1. diamond-cubic C [#227], Cr diffusing interstitially, net charge 0: HSE06 (remark: At the highest saddle the closed shell isn't the lowest electronic state) E_m (3D) 2.75 eV
2. ordered zinc-blende In0.5Ga0.5As [#115], Pt diffusing interstitially, net charge 0: HSE06 E_m (3D) 0.62 eV
3. HfSiO4, Cu migration by the interstitial mechanism, zircon-type, charge +1: HSE06 (remark: this method missed its lab check) migration energy along the [0 0 1] direction 0.05 eV
4. WZnN2 [#186], Zn diffusing interstitially, path: the easiest: r²SCAN on a learned potential's paths E_mig 0.51 eV
5. Ba5Sb3F [#140], F vacancy migration, ion charge: -1, path: the easiest: HSE06 on a learned potential's paths E_mig 2.06 eV
6. wurtzite AlN, C diffusing interstitially, doubly positive: HSE06 (remark: this method missed its lab check) ΔE_m for migration in the (0 0 1) plane 1.39 eV
7. La2O3 [P-3m1], He migration by the interstitial mechanism, hexagonal, charge 0: HSE06 (remark: The lowest form's or the saddle's largest moves, in the smaller cell and then in HSE06, add up to over 0.8 Å, so HSE06's value is less sure) ΔE_m for migration in the (0 0 1) plane 1.06 eV
8. cubic In2O3, In vacancy migration, ion charge: 3, path: the easiest: r²SCAN on a learned potential's paths E_mig 1.86 eV
9. diamond-cubic Ge [#227], N diffusing interstitially, singly negative: HSE06 (remark: At the lowest form or the saddle a carrier is only weakly bound, and spreads over much of the supercell) E_m (3D) 0.76 eV
10. diamond-cubic Si, H diffusing interstitially, singly positive: RPA+ on r²SCAN's orbitals E_m (3D) 0.51 eV
11. CaNi2FeP3O12 [#74], Ca diffusing interstitially, ion charge: 2, path: the easiest: r²SCAN+U on a learned potential's paths E_mig 0.24 eV
12. LaAlO3 [R-3c], Br migration by the interstitial mechanism, rhombohedral, charge -1: HSE06 E_m (3D) 1.34 eV
13. LaPt2B [P6222], Pt migration by the vacancy mechanism, path: the easiest: r²SCAN on a learned potential's paths E_mig 1.13 eV
14. tetragonal TiSrO3, Cr diffusing interstitially, doubly positive, unpaired electrons: 4: HSE06 (remark: The search reached its limit of time before it had tried every likely hop, so a lower path is likelier than usual; The lowest form's or the saddle's largest moves, in the smaller cell and then in HSE06, add up to over 0.8 Å, so HSE06's value is less sure; In earlier runs, with structures that HSE06 relaxed itself, its barrier was 2.00 eV, so r2SCAN's may not suit this or the later methods; this method missed its lab check) E_m (3D) 1.87 eV
15. bulk 2H-WS2, H diffusing interstitially, singly negative: RPA+ on HSE06's orbitals (remark: r2SCAN's barrier changed by -0.10 eV from the smaller supercell to the larger, so it may not be converged in the cell's size; The program warned of gap_may_close; this method missed its lab check) ΔE_m for migration in the (0 0 1) plane 0.46 eV
16. monoclinic ZrO2 [#14], vanadium diffusing interstitially, net charge +5: r²SCAN migration energy along [1 0 1] 2.22 eV, upper bound to the energy barrier for migration in three dimensions 2.67 eV
17. TiO2, Al migration by the vacancy mechanism, anatase, on Ti's site, paired with a vacancy of Ti, charge -5: RPA+ on HSE06's orbitals (remark: The guest and the vacancy have formal charges of one sign, so they may repel, and be kept together only by the definition; this method missed its lab check) ΔE_m for migration in the (1 0 -1) plane 2.40 eV
18. SiC, P migration by the interstitial mechanism, 3C, charge +1, unpaired electrons: 2: HSE06 (remark: If the spin changes on the way, to 0 unpaired electrons, the barrier in HSE06 could be as low as 2.20 eV; this method missed its lab check) E_m (3D) 2.33 eV
19. ordered crystalline ZnGaInO4, N diffusing interstitially, triply positive: HSE06 (remark: this method missed its lab check) migration energy along the [0 1 0] direction 1.07 eV
20. hexagonal BN, Cu diffusing interstitially, net charge 0, unpaired electrons: 1: r²SCAN (remark: this method missed its lab check) ΔE_m for migration in the (0 0 1) plane 0.20 eV
21. rutile GeO2 [#136], Cl diffusing interstitially, singly negative: HSE06 (remark: In r2SCAN a form with the displaced host atom further from the guest, or the host further rearranged, lies up to 0.3 eV below the lowest compact form) migration energy along [0 0 1] 0.23 eV
22. BAs [F-43m], Zr migration by the interstitial mechanism, zinc-blende, charge 0: HSE06 E_m (3D) 2.33 eV